Calculated properties

Task: estimate the DFT (r2SCAN) result for La8Co3Ir (Cm).
Answer: electrons per atom (filled shells, Ir 5d) 7.9 and band centre from the Fermi level (filled shells, Ir 5d) -3.03 eV

Q: What does DFT (r2SCAN) give for La2Pd2Ge (Immm)?
A: The electrons per atom (filled shells, Ge 4s) is 1.4, the band centre from the Fermi level (filled shells, Ge 4s) is -8.47 eV, the electrons per atom (filled shells, Ge 4p) is 3.0 and the band centre from the Fermi level (filled shells, Ge 4p) is -2.29 eV.

Q: What does r²SCAN+rVV10 give for RbLuCdSe3 (#63)?
A: The electrons per atom (filled shells, Rb 4p) is 6.0, the band centre from the valence band top (filled shells, Rb 4p) is -10.63 eV, the electrons per atom (filled shells, Lu 5d) is 1.9, the electrons per atom (filled shells, Lu 4f) is 14, the band centre from the valence band top (filled shells, Lu 4f) is -4.44 eV and the electrons per atom (filled shells, Cd 4d) is 10.

Q: What does DFT (r2SCAN) give for ScMgRu4Ga2 (P4/mmm)?
A: The electrons per atom (filled shells, Ga 4p) is 2.3 and the band centre from the Fermi level (filled shells, Ga 4p) is -3.16 eV.

Q: What does r²SCAN+rVV10 give for Tl3SBr (#12)?
A: The electrons per atom (filled shells, Tl 6s) is 1.8, the band centre from the valence band top (filled shells, Tl 6s) is -5.10 eV, the electrons per atom (filled shells, Tl 6p) is 1.0, the electrons per atom (filled shells, S 3p) is 4.6, the band centre from the valence band top (filled shells, S 3p) is -2.47 eV and the electrons per atom (filled shells, Br 4p) is 5.3.

Task: estimate the r²SCAN+U result for tavorite lithium cobalt fluorosulfate.
Answer: electrons per atom (filled shells, Co 3d) 7.2, band centre from the valence band top (filled shells, Co 3d) -2.28 eV, electrons per atom (filled shells, S 3p) 1.2, band centre from the valence band top (filled shells, S 3p) -7.12 eV, electrons per atom (filled shells, O 2p) 5.0 and band centre from the valence band top (filled shells, O 2p) -3.85 eV

Task: estimate the DFT (r2SCAN) result for AgMg2NpO6 (#146).
Answer: electrons per atom (filled shells, O 2p) 4.8 and band centre from the valence band top (filled shells, O 2p) -2.99 eV

Task: estimate the DFT (r2SCAN) result for Mg4CuIn3 (#123).
Answer: electrons per atom (filled shells, Cu 3d) 9.9, band centre from the Fermi level (filled shells, Cu 3d) -3.26 eV, electrons per atom (filled shells, In 5s) 1.4, band centre from the Fermi level (filled shells, In 5s) -5.48 eV, electrons per atom (filled shells, In 5p) 2.8 and band centre from the Fermi level (filled shells, In 5p) -3.07 eV

Q: What does DFT (r2SCAN) give for Hf2GaSi (#11)?
A: The electrons per atom (filled shells, Si 3p) is 2.9 and the band centre from the Fermi level (filled shells, Si 3p) is -3.58 eV.

Task: estimate the DFT (r2SCAN) result for AcTiO3Cl (C2/m).
Answer: electrons per atom (filled shells, O 2p) 4.8, band centre from the valence band top (filled shells, O 2p) -1.65 eV, electrons per atom (filled shells, Cl 3p) 5.4 and band centre from the valence band top (filled shells, Cl 3p) -1.98 eV

Task: estimate the DFT (r2SCAN) result for Ta4NbW5 (P4/mmm).
Answer: electrons per atom (filled shells, Ta 5d) 4.0, band centre from the Fermi level (filled shells, Ta 5d) -2.12 eV, electrons per atom (filled shells, Nb 4d) 4.3, band centre from the Fermi level (filled shells, Nb 4d) -2.08 eV, electrons per atom (filled shells, W 5d) 5.0 and band centre from the Fermi level (filled shells, W 5d) -2.00 eV

Task: estimate the DFT (r2SCAN) result for CmP5 (#11).
Answer: electrons per atom (filled shells, Cm 6d) 2.0, band centre from the valence band top (filled shells, Cm 6d) -3.30 eV, electrons per atom (filled shells, Cm 5f) 7.1, band centre from the valence band top (filled shells, Cm 5f) -3.34 eV, electrons per atom (filled shells, P 3p) 3.5 and band centre from the valence band top (filled shells, P 3p) -3.91 eV

Q: What does DFT (r2SCAN) give for EuZrSi3O9 (#188)?
A: The electrons per atom (filled shells, Si 3p) is 0.9, the band centre from the valence band top (filled shells, Si 3p) is -8.51 eV, the electrons per atom (filled shells, O 2p) is 5.1 and the band centre from the valence band top (filled shells, O 2p) is -6.72 eV.

Task: estimate the r²SCAN+U+rVV10 result for Rb4Mn3SnCl12 (#229).
Answer: electrons per atom (filled shells, Rb 4p) 6.0, band centre from the valence band top (filled shells, Rb 4p) -10.50 eV, electrons per atom (filled shells, Mn 3d) 5.2, band centre from the valence band top (filled shells, Mn 3d) -3.69 eV, electrons per atom (filled shells, Sn 5s) 1.9 and band centre from the valence band top (filled shells, Sn 5s) -4.79 eV

Task: estimate the r²SCAN+rVV10 result for Y4BiS2 (#63).
Answer: electrons per atom (filled shells, S 3p) 4.6 and band centre from the Fermi level (filled shells, S 3p) -5.39 eV

Q: What does r²SCAN+rVV10 give for Zn3MnCr8Te16 (#160)?
A: The electrons per atom (filled shells, Zn 3d) is 10, the band centre from the Fermi level (filled shells, Zn 3d) is -7.77 eV, the electrons per atom (filled shells, Mn 3d) is 5.4, the band centre from the Fermi level (filled shells, Mn 3d) is -3.97 eV, the electrons per atom (filled shells, Cr 3d) is 4.8 and the band centre from the Fermi level (filled shells, Cr 3d) is -2.63 eV.

Task: estimate the DFT (r2SCAN) result for HfRh4Zn2Ge (#123).
Answer: electrons per atom (filled shells, Hf 5d) 3.0, band centre from the Fermi level (filled shells, Hf 5d) -3.50 eV, electrons per atom (filled shells, Rh 4d) 8.5, band centre from the Fermi level (filled shells, Rh 4d) -3.03 eV, electrons per atom (filled shells, Zn 3d) 10 and band centre from the Fermi level (filled shells, Zn 3d) -7.62 eV

Task: estimate the r²SCAN+rVV10 result for Y4Sb2AsSe (#10).
Answer: electrons per atom (filled shells, Y 4d) 2.0, electrons per atom (filled shells, Sb 5s) 1.5, band centre from the Fermi level (filled shells, Sb 5s) -9.69 eV, electrons per atom (filled shells, Sb 5p) 3.9, band centre from the Fermi level (filled shells, Sb 5p) -2.76 eV and electrons per atom (filled shells, As 4s) 1.5

Q: What does DFT (r2SCAN) give for CuHf4S8 (#216)?
A: The electrons per atom (filled shells, Cu 3d) is 9.7, the band centre from the Fermi level (filled shells, Cu 3d) is -2.62 eV, the electrons per atom (filled shells, Hf 5d) is 2.7, the electrons per atom (filled shells, S 3p) is 4.6 and the band centre from the Fermi level (filled shells, S 3p) is -4.34 eV.

Task: estimate the DFT (r2SCAN) result for CuNb2O6 (Pbcn).
Answer: electrons per atom (filled shells, Cu 3d) 9.2, band centre from the valence band top (filled shells, Cu 3d) -1.91 eV, electrons per atom (filled shells, Nb 4d) 2.5, band centre from the valence band top (filled shells, Nb 4d) -4.27 eV, electrons per atom (filled shells, O 2p) 4.9 and band centre from the valence band top (filled shells, O 2p) -3.15 eV

Task: estimate the r²SCAN+U result for SrIn2UBr8 (#2).
Answer: electrons per atom (filled shells, In 5s) 1.9, band centre from the valence band top (filled shells, In 5s) -2.12 eV, electrons per atom (filled shells, In 5p) 0.8, electrons per atom (filled shells, U 6d) 2.2, electrons per atom (filled shells, U 5f) 2.8 and band centre from the valence band top (filled shells, U 5f) -1.16 eV

Task: estimate the r²SCAN+rVV10 result for Cs2CaCe2Se6 (#12).
Answer: electrons per atom (filled shells, Cs 5p) 6.0, band centre from the valence band top (filled shells, Cs 5p) -7.70 eV, electrons per atom (filled shells, Ce 5d) 2.1, electrons per atom (filled shells, Ce 4f) 1.0, band centre from the valence band top (filled shells, Ce 4f) -0.38 eV and electrons per atom (filled shells, Se 4p) 4.7

Task: estimate the DFT (r2SCAN) result for HfTiB3 (#63).
Answer: electrons per atom (filled shells, Hf 5d) 3.0, band centre from the Fermi level (filled shells, Hf 5d) -2.34 eV, electrons per atom (filled shells, Ti 3d) 2.8, band centre from the Fermi level (filled shells, Ti 3d) -2.68 eV, electrons per atom (filled shells, B 2p) 2.6 and band centre from the Fermi level (filled shells, B 2p) -4.41 eV

Q: What does r²SCAN+rVV10 give for Rb2HfSeS2 (#63)?
A: The electrons per atom (filled shells, Rb 4p) is 6.0, the band centre from the valence band top (filled shells, Rb 4p) is -10.51 eV, the electrons per atom (filled shells, Hf 5d) is 2.7, the electrons per atom (filled shells, Se 4p) is 4.9, the band centre from the valence band top (filled shells, Se 4p) is -1.13 eV and the electrons per atom (filled shells, S 3p) is 4.9.

Q: What does r²SCAN+U give for NiPt2O6 (#162)?
A: The electrons per atom (filled shells, Ni 3d) is 8.1, the band centre from the Fermi level (filled shells, Ni 3d) is -3.25 eV, the electrons per atom (filled shells, Pt 5d) is 7.4, the band centre from the Fermi level (filled shells, Pt 5d) is -4.54 eV, the electrons per atom (filled shells, O 2p) is 4.8 and the band centre from the Fermi level (filled shells, O 2p) is -3.96 eV.

Q: What does DFT (r2SCAN) give for SrMgF4 (P21)?
A: The electrons per atom (filled shells, F 2p) is 5.8 and the band centre from the valence band top (filled shells, F 2p) is -1.30 eV.

Task: estimate the DFT (r2SCAN) result for La2Au4SnBi (P-3m1).
Answer: electrons per atom (filled shells, La 5d) 2.2, band centre from the Fermi level (filled shells, La 5d) -2.67 eV, electrons per atom (filled shells, La 4f) 0.2, band centre from the Fermi level (filled shells, La 4f) -2.32 eV, electrons per atom (filled shells, Au 5d) 9.6 and band centre from the Fermi level (filled shells, Au 5d) -4.56 eV

Task: estimate the DFT (r2SCAN) result for Sc4CNS2 (#164).
Answer: electrons per atom (filled shells, S 3p) 4.8 and band centre from the Fermi level (filled shells, S 3p) -4.58 eV

Q: What does r²SCAN+U give for CsMoP2O7 (#14)?
A: The electrons per atom (filled shells, O 2p) is 5.0 and the band centre from the valence band top (filled shells, O 2p) is -4.24 eV.

Q: What does DFT (r2SCAN) give for ZrV2B4 (Immm)?
A: The electrons per atom (filled shells, Zr 4d) is 3.1, the band centre from the Fermi level (filled shells, Zr 4d) is -3.88 eV, the electrons per atom (filled shells, V 3d) is 3.8, the band centre from the Fermi level (filled shells, V 3d) is -2.29 eV, the electrons per atom (filled shells, B 2p) is 2.5 and the band centre from the Fermi level (filled shells, B 2p) is -4.43 eV.

Task: estimate the DFT (r2SCAN) result for Y3Pt2Ge4 (#12).
Answer: electrons per atom (filled shells, Y 4d) 2.0, band centre from the Fermi level (filled shells, Y 4d) -2.64 eV, electrons per atom (filled shells, Pt 5d) 9.0, band centre from the Fermi level (filled shells, Pt 5d) -3.77 eV, electrons per atom (filled shells, Ge 4s) 1.3 and band centre from the Fermi level (filled shells, Ge 4s) -9.12 eV

Task: estimate the DFT (r2SCAN) result for La10Al4Ge11 (#12).
Answer: electrons per atom (filled shells, La 5d) 2.2, band centre from the Fermi level (filled shells, La 5d) -1.94 eV, electrons per atom (filled shells, La 4f) 0.1, band centre from the Fermi level (filled shells, La 4f) -1.46 eV, electrons per atom (filled shells, Al 3p) 2.0 and band centre from the Fermi level (filled shells, Al 3p) -2.80 eV